Calculated properties

Crystal, Symmetry, Case, Functional, Result
MgZn3O4, Pmn21, "Al on Mg's site, in the growth that favours it most", r2SCAN with HSE06 band edges, formation energy with Fermi level at valence band top (charge +1) -2.71 eV; formation energy with Fermi level at valence band top (charge 0) 0.44 eV
CrO(PO₄), "P-1, no. 2", -, r2SCAN+U+rVV10, other spins edge below the valence band top 0.54 eV; other spins edge above the conduction band bottom 1.58 eV